DFT results

Within r²SCAN, heazlewoodite-type Ni3Se2 is found to have a nickel electric field gradient (Vzz) of -1.97 ×10²¹ V/m², a ηQ(Ni) of 0.98, a Ni quadrupolar coupling constant CQ (absolute value) of 7.72 MHz, a highest-frequency Ni NQR line of 4.43 MHz, a selenium electric field gradient (Vzz) of 2.09 ×10²¹ V/m² and a ηQ(Se) of 0.00.
Within r²SCAN, Pd5SbSe (P4/mmm, tetragonal) is found to have a plasma energy ħω_p of 4.40 eV, a Fermi velocity vF (rms) of 4.32 ×10⁵ m/s, a resistivity–mean free path product (ρλ) of 12.1 ×10⁻¹⁶ Ω m², a smallest principal plasma frequency of 4.00 eV, a max. plasma freq. of 4.59 eV and a ρλ product along the best axis of 10.8 ×10⁻¹⁶ Ω m².
Within r2SCAN+rVV10 with HSE06 band edges, the F_Te defect in monoclinic GaTe (C2/m, monoclinic) (4i site at (0.04, 0, 0.33)) is found to have a zero-phonon line energy E_ZPL for capture of an electron by the defect with charge +1 of 0.91 eV, a dFC (electron capture, initial charge state +1) of 0.46 eV, an average phonon energy ⟨ħω⟩ for electron trapping at a defect of charge +1 of 11 meV, a lower-bound Huang-Rhys factor for capture of an electron by the defect with charge +1 of 43.2, a classical electron capture barrier for charge state +1 of 0.11 eV and a free-to-bound emission peak (radiative electron capture, initial q = +1) of 0.45 eV.
Within HSE06, HgCd2Sn3Te6 (P3m1, trigonal) is found to have a mean atomic volume of 40 Å^3/atom.
The (001) surface of GdBi2O4I (P4/mmm) (ending in half a plane of I over Bi) was studied in r²SCAN, where its surface energy equals 0.3 J/m2.
AuPt2Ge4 (R-3m, rhombohedral) was studied in r²SCAN, where its average Pt Bader charge equals -0.91 e, its average Au Bader charge equals -0.40 e and its average Ge Bader charge equals 0.56 e.
Within r²SCAN, ordered W0.75Mo0.25 (Cm, monoclinic) is found to have an elastic stiffness constant C46 of 0.0 GPa.
The (111) surface of OsSmBa2O6 (Fm-3m, cubic) (top layer a half-occupied layer of Sm, then Ba, from the bulk band edges) was studied in r²SCAN (remark: The ionisation energy lies outside the usual range, so it may be wrong; 4f levels left out), where its VBM depth below vacuum equals 1.6 eV.